First-principles data

Q: What does vdW-DF3-opt2 give for YOI (space group No. 129)?
A: The magnetic moment per formula unit is 0.00 μB.

Task: estimate the HSE12s result for Sc4HfTaCo6 (space group I4/mmm) (remark: another spin order may be lower).
Answer: magnetic moment per formula unit 3.93 μB

Q: What does r2SCAN+rVV10 give for Y6In2O (space group Fm-3m) (remark: the magnetic order is undecided)?
A: The total magnetic moment is 0.00 μB per formula unit.

Q: What does r²SCAN give for Co3TiO8 (space group No. 71)?
A: The M_tot per f.u. is 3.0 μB.

Q: What does r2SCAN+rVV10 give for K2PdO2 (space group Immm)?
A: The M_tot per f.u. is 0.00 μB.

Q: What does r²SCAN give for Dy6WO12 (space group No. 14) (remark: 4f moments left out)?
A: The total spin moment is 0.00 μB/formula unit.

Q: What does r²SCAN give for Cd2CoAs2O8 (space group No. 2) (remark: another spin order may be lower)?
A: The magnetic moment is 3.00 μB/formula unit.

Q: What does GGA-PBEsol give for KPtGa6 (space group No. 123)?
A: The net moment per formula unit is 0.00 μB.

Task: estimate the r2SCAN+U+rVV10 result for NaBaMnCl6 (space group No. 5).
Answer: magnetic moment 4.00 μB/formula unit

Q: What does r2SCAN+rVV10 give for Ge2SCl2 (space group Cmcm)?
A: The magnetic moment is 0.00 μB per formula unit.

Task: estimate the SOGGA result for MgCuZn3O5 (space group Imm2) (remark: another spin order may be lower).
Answer: magnetic moment 0.98 μB/formula unit

Q: What does r²SCAN give for FeIrO4 (space group I41md) (remark: other calculations of this phase find no net moment)?
A: The total spin moment is 1.67 μB/formula unit.